According to r2SCAN meta-GGA, Sc₂Zn₇ (Cmcm) has an interband ε2 at 3 eV of 12 and an interband ε2 at 5 eV of 10.